First-principles data

G₀W₀@r2SCAN run on calcite-type VBO3 (R-3c), start: r²SCAN finished: splitting of the conduction edge between the spins by G0W0 from r2SCAN = 1.33 eV, splitting of the valence edge between the spins by G0W0 from r2SCAN = 2.98 eV